First-principles data

With DFT (PBEsol), we obtain for IrSi (iridium monosilicide) (No. 14) a unit cell volume of 108.8 Å³ and a number of formula units Z of 4. Calculations on beta-lithium antimonide with DFT (r2SCAN) yield a unit cell volume of 278.6 Å³ and a number of formula units Z of 4. Calculations on Ba3SrTa2O9 (P63/m) with r2SCAN+rVV10 yield a unit cell volume (Z = 2) of 488.7 Å³. With WC, we obtain for HfZnO3 (No. 38) a unit cell volume of 169.0 Å³ and a number of atoms in the cell of 10. With SOGGA11, we obtain for Mn3Ge (R-3m) a conventional cell volume (hexagonal axes) of 154.5 Å³, a number of atoms in the cell of 12 and a volume per atom of 12.87 Å³. Calculations on ordered HfS0.5Se1.5 (No. 5) with MACE-MPA-0 (machine-learned potential) yield a cell volume V (24 atoms) of 795.9 Å³ and a volume per atom of 33.16 Å³. With DFT (r2SCAN), we obtain for Y16CdSi11 (P-4) a volume of the unit cell of 688.2 Å³ and a number of atoms in the cell of 28. With DFT (PBEsol), we obtain for Ga4InN4Sb (No. 44) a volume of the conventional unit cell (20 atoms) of 291.7 Å³. Calculations on double perovskite AgCs2AsCl6 (No. 225) with DFT (PBEsol) yield a volume of the unit cell of 1105 Å³, a number of formula units Z of 4 and a volume per atom of 27.61 Å³. Calculations on Nb4C3N (No. 221) with SevenNet-0 (machine-learned potential) yield a volume of the conventional unit cell (Z = 1) of 90.61 Å³. With DFT-LDA, we obtain for Ga6NP5 (No. 25) a unit cell volume (12 atoms) of 217.1 Å³ and a volume per atom of 18.09 Å³. Calculations on TiSe (titanium monoselenide) (No. 194) with MACE-MPA-0 (machine-learned potential) yield a volume of the conventional unit cell of 69.12 Å³ and a number of formula units Z of 2. With r2SCAN+rVV10, we obtain for FeHg8Ag8Sb7Se16 (No. 1) a volume of the conventional unit cell of 1009 Å³ and a number of atoms in the cell of 40. Calculations on NdTaO4 (P21/c) with DFT (r2SCAN) yield a unit cell volume of 318.0 Å³ and a number of formula units Z of 4. Calculations on Sn3Al2Ca3 (No. 62) with DFT (r2SCAN) yield a unit cell volume (32 atoms) of 860.2 Å³. With DFT (r2SCAN), we obtain for Rh3FeTi8 (No. 123) a cell volume V of 179.5 Å³ and a number of atoms in the cell of 12. With DFT (PBE), we obtain for RbB2C6 (No. 38) a unit cell volume (18 atoms) of 267.3 Å³. Calculations on CdAg2GeSTe3 (No. 40) with PET-OMat-S (machine-learned potential) yield a cell volume V of 980.6 Å³, a number of formula units Z of 4 and a volume per atom of 30.65 Å³. Calculations on GaZr4N2 (No. 194) with DFT (r2SCAN) yield a cell volume V (14 atoms) of 227.2 Å³ and a volume per atom of 16.23 Å³. With HISS, we obtain for AlLaS2 (No. 31) a conventional cell volume of 173.7 Å³ and a number of atoms in the cell of 8. With DFT (r2SCAN), we obtain for Pd5Pt6Si (No. 65) a unit cell volume (24 atoms) of 355.7 Å³ and a volume per atom of 14.82 Å³. Calculations on SnTa2O6 (No. 12) with MACE-MPA-0 (machine-learned potential) yield a conventional cell volume of 269.2 Å³ and a number of formula units Z of 2. Calculations on Sc3LuC2F4 (No. 8) with HSE06+D3(BJ) yield a volume of the unit cell (20 atoms) of 263.0 Å³. Calculations on Sn2SrBa2Sb4 (No. 12) with DFT (PBEsol) yield a unit cell volume (18 atoms) of 606.5 Å³ and a volume per atom of 33.69 Å³. With DFT (PBEsol), we obtain for InGaB2As4 (Amm2) a unit-cell volume of 303.1 Å³ and a number of atoms in the cell of 16. Calculations on C15 Zn2Mg with PET-OMat-S (machine-learned potential) yield a conventional cell volume (Z = 8) of 401.4 Å³. Calculations on GaIn3N4 (No. 215) with PET-OMat-S+D3(BJ) (machine-learned potential) yield a volume of the conventional unit cell of 116.8 Å³, a number of formula units Z of 1 and a volume per atom of 14.60 Å³. With DFT (r2SCAN), we obtain for InY4N3 (No. 194) a unit cell volume of 285.9 Å³ and a number of atoms in the cell of 16. With DFT-LDA, we obtain for Ga4Se3Te3 (No. 10) a volume of the conventional unit cell of 230.7 Å³ and a number of formula units Z of 1. With DFT (r2SCAN), we obtain for Ag2NaRbSe2 (No. 164) a volume of the conventional unit cell of 153.3 Å³ and a number of formula units Z of 1. Calculations on Ag2Sb2MnTe6 (C2/m) with DFT (r2SCAN) yield a unit cell volume (Z = 2) of 635.3 Å³. Calculations on InGaSeTe (R3m) with PET-OMAD-S+D3(BJ) (machine-learned potential) yield a conventional cell volume (hexagonal axes) of 330.3 Å³ and a number of atoms in the cell of 12.